With r²SCAN, we obtain for cubic O1 S3 Zn4 (space group P-43m) an optical refractive index of 2.32.